Calculated properties

Q: What does r²SCAN+rVV10 give for C6H4PbS2 [P21/c]?
A: The shear modulus is 9.3 GPa, the Young's modulus of elasticity is 25.3 GPa, the Poisson's coefficient ν is 0.36, the D_calc is 3.45 g/cm^3, the K is 26.8 GPa and the A^U is 3.5.